First-principles data

Task: estimate the HSEsol result for chalcopyrite copper indium telluride.
Answer: total magnetic moment 0.00 μB/formula unit

Task: estimate the HSE06 hybrid DFT result for KMo3Se3 (P63/m).
Answer: total magnetic moment 0.00 μB/formula unit

Q: What does HSE06 hybrid DFT give for V2CrIr9 (P4/mmm)?
A: The total magnetic moment is 2.21 μB/formula unit.

Q: What does r2SCAN+rVV10 give for AgI (silver iodide) (I4/mmm)?
A: The total magnetic moment is 0.00 μB/formula unit.

Task: estimate the r2SCANh result for trirutile cobalt antimonate (remark: in its own antiferromagnetic order).
Answer: total magnetic moment 0.00 μB/formula unit

Task: estimate the r2SCAN meta-GGA result for La2C2F (C2/m).
Answer: total magnetic moment 0.00 μB/formula unit

Q: What does BEEF-vdW give for Co3Au3Sn2 (Pm)?
A: The total magnetic moment is 0.00 μB/formula unit.

Task: estimate the r2SCAN+U+rVV10 result for Be2Ni3O8 (R-3m).
Answer: total magnetic moment 0.00 μB/formula unit

Q: What does r2SCAN meta-GGA give for Hf2FeCo (Fm-3m)?
A: The total magnetic moment is 1.18 μB/formula unit.

Q: What does r2SCAN meta-GGA give for KTmS2 (R-3m) (remark: 4f moments left out)?
A: The total magnetic moment is 0.00 μB/formula unit.

Task: estimate the HSEsol result for MnPtF6 (R-3) (remark: not the ground state).
Answer: total magnetic moment 5.00 μB/formula unit

Task: estimate the r2SCAN+U result for NiTeO4 (P21/c).
Answer: total magnetic moment 0.00 μB/formula unit

Q: What does optPBE-vdW give for Pt2Pd2Ni5 (C2/m)?
A: The total magnetic moment is 4.81 μB/formula unit.

Task: estimate the DFT (PBEsol) result for Al2V2O7 (C2/c).
Answer: total magnetic moment 2.00 μB/formula unit

Task: estimate the r2SCAN meta-GGA result for LaPd2Si (Pnma).
Answer: total magnetic moment 0.00 μB/formula unit

Task: estimate the r2SCAN+SOC result for Rb2LiHoF6 (Fm-3m) (remark: another spin order may be lower).
Answer: total magnetic moment 3.95 μB/formula unit

Task: estimate the r2SCAN meta-GGA result for Gd(OH)2Cl (P21/m).
Answer: total magnetic moment 0.00 μB/formula unit

Task: estimate the PW91 result for MnNi3 (P4/mmm) (remark: another spin order may be lower).
Answer: total magnetic moment 3.07 μB/formula unit

Q: What does DFT (PBE) give for K5AuP2 (P63/mmc)?
A: The total magnetic moment is 0.00 μB/formula unit.

Task: estimate the r2SCAN meta-GGA result for BaAu2O4 (Pnma).
Answer: total magnetic moment 0.00 μB/formula unit

Task: estimate the r2SCAN meta-GGA result for LiCuAl7O14H5 (R3m).
Answer: total magnetic moment 0.00 μB/formula unit

Task: estimate the HSEsol result for Zn3Al2Te6 (R3).
Answer: total magnetic moment 0.00 μB/formula unit

Task: estimate the r2SCAN+D4 result for GaIrSe3 (R3m).
Answer: total magnetic moment 0.00 μB/formula unit

Task: estimate the r2SCAN meta-GGA result for PmRhAs (I41md) (remark: 4f moments left out).
Answer: total magnetic moment 0.00 μB/formula unit